{"formula": "glassy As7Ge32Se61", "xc": "r2SCAN with HSE06's shift", "remark": "a learned potential made the glass", "n at 1550 nm": 2.652}
{"formula": "CS2", "sg": "Cmce", "case": "at 3 GPa", "xc": "HISS", "calculated VBM–CBM gap [eV]": 3.47}
{"formula": "BiBO3", "sg": "P21/c", "xc": "r²SCAN", "energy above hull (E_hull) [meV/atom]": 0.0, "cohesive energy [eV atom⁻¹]": 5.38, "crystal density [g/cm3]": 6.77, "heat of formation with spin-orbit effects included [eV atom⁻¹]": -1.885}
{"formula": "ZnTe(110) on top of ScAl3C3(0001)", "xc": "r2SCAN+rVV10", "work of separation [J/m²]": 1.54, "shortest interatomic distance across the interface [Å]": 2.10, "interface dipole (ID) [eV]": 3.22}
{"formula": "tetragonal YBi(PO4)2", "sg": "I-4m2, no. 119", "case": "F replacing O (FO), 8i site at (0.17, 0, 0.66), under the growth conditions most favorable for the defect", "xc": "r2SCAN with HSE06 band edges", "remark": "further charges may be stable", "formation energy for E_F in the middle of the band gap [eV]": 0.96}
{"formula": "monoclinic Ni2CuZn", "sg": "C2/m, no. 12", "xc": "GGA-PBEsol", "longitudinal wave speed c_L in a polycrystal [km s⁻¹]": 5.522, "v_t (polycrystal) [km s⁻¹]": 2.771, "Debye temperature from elastic wave velocities [K]": 414.5}
{"formula": "interface of AlAs0.25Sb0.75 with InAs0.8125Sb0.1875, (001) orientation, at the in-plane lattice constant of InAs", "xc": "HSE06+SOC", "conduction band offset ΔE_c (positive if lower in AlAs0.25Sb0.75) [eV]": -1.166, "valence band offset ΔE_v (positive if lower in InAs0.8125Sb0.1875) [eV]": -0.135, "calculated energy gap of AlAs0.25Sb0.75 [eV]": 1.412, "calculated energy gap of InAs0.8125Sb0.1875 [eV]": 0.112}
{"formula": "trigonal Hg4SeTe3", "sg": "P3m1, no. 156", "xc": "r²SCAN", "frequency of the lowest Γ-point optical mode (negative values denote imaginary frequencies) [1/cm]": 16.17}
{"formula": "tetragonal Zr2OsIrSb2", "sg": "P-4m2, no. 115", "case": "(112) face", "xc": "r²SCAN", "vacuum work function [eV]": 3.97}
{"formula": "In2Br5Cl", "sg": "P1", "xc": "r2SCAN+D4", "volume per atom [Å3/atom]": 31.0}
{"formula": "tetragonal Ti2IrPtCu2In2", "sg": "P-4m2, no. 115", "case": "Mössbauer signal from 193Ir nuclei", "xc": "r²SCAN", "isomeric shift of iridium referred to Ir metal [mm/s]": 0.72}
{"formula": "HfZr3STe7", "sg": "P3m1", "case": "-1.6% biaxial strain in the (0001) plane", "xc": "rev-vdW-DF2", "volume per atom [Å3/atom]": 28.3}